First-principles data

Compound	Symmetry	Functional	Total (electronic + ionic) dielectric constant
RbInPH	P6$_{3}$mc	r2SCAN	9
Cs2FeO4	Pnma	r²SCAN+U and HSE06	7